compound; symmetry; case; method; result
polar orthorhombic ZrO2(100)/orthorhombic GeF2(100) stack; -; -; r²SCAN+rVV10; "work of separation per unit area 0.879 J/m^2; shortest nearest-neighbor distance across the interface 1.88 angstrom; dipole potential step across the interface -0.233 eV"
intermetallic CoAl4; Cmmm; -; r²SCAN+DMFT at 600 K with a fixed double counting, paramagnetic; "computed paramagnetic-phase band gap from dynamical mean-field theory 0.0 eV; DMFT mass renormalization 1.07; DMFT Sommerfeld coefficient C_el/T per formula unit 2.4 mJ/(mol K²); largest unscreened (instantaneous) local moment along one axis within DMFT 1.25 μ_B; max. long-lived local moment m_z (DMFT, PM phase) 0.00 μ_B"
intermetallic Cr2Ni9Pd; P4/mmm; -; r2SCAN; "magnetization 0.38 T; spin polarization at the Fermi level -38 %"
erbium ruthenium phosphide (ErRu2P2); I4/mmm; -; r2SCAN; ρλ product along the least favorable axis 19.7 ×10⁻¹⁶ Ω m²
intermetallic YPt2ZnAl; I-4m2; -; r2SCAN; "hyperbolic bandwidth 0.00 eV; average interband ε₂ between 800 and 2500 nm 38"
Ag3CrCl2F6; C2/m; -; r²SCAN+U; "magnitude of e²qQ/h at the Cl site 23.9 MHz; frequency of the uppermost Cl NQR line 13.3 MHz"
tetragonal silver cadmium iodide; I-42m; -; vdW-DF-cx; lowest zone-centre optic mode frequency (negative when imaginary) 25.09 cm⁻¹
gallium nitride; -; defect pair of a C substitutional on N and the Li interstitial; HSE06; "total spin moment for q = +1 1 μ_B; total spin moment for q = 0 0 μ_B"